At the GGA-PBEsol level, Mg5 O6 Zn1 (C2/m, monoclinic) shows a cell volume (24 atoms) of 226.0 Å³ and a volume per atom of 9.415 Å³. According to PET-OMat-S (machine-learned potential), CdHgMn2Te4 (P3m1) (remark: not the ground state) has a cell volume (8 atoms) of 274.8 Å³ and a volume per atom of 34.35 Å³. According to r²SCAN+SOC, ZrGe5Ta2C2 (I4/mmm) has a cell volume (Z = 2) of 316.9 Å³. At the r²SCAN+rVV10 level, Ba1 Bi2 In1 Zn1 (C2/m, monoclinic) shows a cell volume of 660.8 Å³ and a number of formula units Z of 4. According to GGA-PBEsol, Nb5 Pb1 (Cmmm, orthorhombic) has a cell volume of 219.5 Å³ and a number of atoms in the cell of 12. According to GGA-PBEsol, Al2 C1 S1 (R3m, rhombohedral) has a cell volume (hexagonal axes) of 184.0 Å³ and a number of atoms in the cell of 12. At the r²SCAN+rVV10+SOC level, MoWSe6 (C2/m) shows a cell volume of 700.7 Å³, a number of formula units Z of 4 and a volume per atom of 21.90 Å³. According to r²SCAN+U, Ca3 Mo2 O7 (Cc, monoclinic) has a cell volume (Z = 4) of 610.1 Å³. At the PBE+D3(BJ) level, Bi1 Sb1 Te2 (P3m1, trigonal) shows a cell volume (Z = 3) of 395.1 Å³ and a volume per atom of 32.92 Å³. According to r²SCAN+rVV10, Ag1 Rh1 Te4 (P2/m, monoclinic) has a cell volume (6 atoms) of 157.2 Å³. At the BLYP level, CsBa2SnS4Cl (P21/c) shows a cell volume of 1239 Å³ and a number of atoms in the cell of 36. According to r²SCAN, Ni3 Si2 (Cmcm, orthorhombic) has a cell volume (80 atoms) of 889.6 Å³. According to r²SCAN, ScPdCu2Ni2 (Imm2) has a cell volume (Z = 2) of 156.1 Å³. At the PET-OMat-S (machine-learned potential) level, Al1 Ga3 In1 N6 Sc1 (R3, rhombohedral) shows a cell volume (hexagonal axes) of 456.1 Å³ and a number of formula units Z of 3. At the MACE-MPA-0 (machine-learned potential) level, ordered In0.5Al1.5O3 (R3, rhombohedral) shows a cell volume (hexagonal axes) of 291.0 Å³ and a number of atoms in the cell of 30. According to r²SCAN, Al5 W1 (P6322, hexagonal) has a cell volume (Z = 2) of 181.3 Å³ and a volume per atom of 15.11 Å³. According to GGA-PBEsol, Al4BN4P (Cm) has a cell volume (Z = 2) of 214.6 Å³. According to HSE, HfZrRu2Sb2 (P-4m2) has a cell volume of 123.5 Å³ and a number of atoms in the cell of 6. According to r²SCAN, Ga1 Pd3 (Pm-3m, cubic) has a cell volume (Z = 1) of 58.63 Å³ and a volume per atom of 14.66 Å³. According to HSE06+D3, B1 N1 (P63/mmc, hexagonal) has a cell volume of 38.00 Å³ and a number of atoms in the cell of 4. According to GGA-PBEsol, A15 V3Ge (Pm-3n, cubic) has a cell volume (8 atoms) of 104.1 Å³. At the GGA-PBEsol level, Mg3Zn2CdTe6 (P31m) shows a cell volume (12 atoms) of 379.4 Å³. According to r²SCAN+rVV10, Br1 F2 Ge1 Tl1 (P21/m, monoclinic) has a cell volume of 234.2 Å³, a number of formula units Z of 2 and a volume per atom of 23.42 Å³. At the HSE level, CoNiAgCu (Pmm2) shows a cell volume of 54.61 Å³ and a number of atoms in the cell of 4. At the LDA level, B2 Mg1 O4 (I4/m, tetragonal) shows a cell volume of 125.5 Å³, a number of atoms in the cell of 14 and a volume per atom of 8.962 Å³. At the r²SCAN level, MgAg3Au (Cmcm) shows a cell volume (Z = 4) of 346.2 Å³ and a volume per atom of 17.31 Å³. According to r²SCAN, K1 Rb1 Se5 (Cm, monoclinic) has a cell volume of 426.8 Å³ and a number of atoms in the cell of 14. According to SevenNet-0 (machine-learned potential), Co4 Nb1 Ti5 (P4/mmm, tetragonal) (remark: doubtful: it relaxed to a cell whose proportions differ from the given one's by over 8%) has a cell volume (Z = 1) of 141.5 Å³ and a volume per atom of 14.15 Å³. According to r²SCAN+rVV10, Cr1 Mo2 N4 Ru1 (P-3m1, trigonal) has a cell volume (Z = 1) of 75.54 Å³. According to SevenNet-l3i5+D3(BJ) (machine-learned potential), Ag1 Gd1 O2 (P63/mmc, hexagonal) has a cell volume of 138.5 Å³ and a number of formula units Z of 2. At the LDA level, Cd1 Te1 (P42/mnm, tetragonal) shows a cell volume of 274.6 Å³ and a number of formula units Z of 4. According to r²SCAN, Ni3Co4Ge2 (P-3m1) (remark: doubtful) has a cell volume of 101.0 Å³ and a number of atoms in the cell of 9.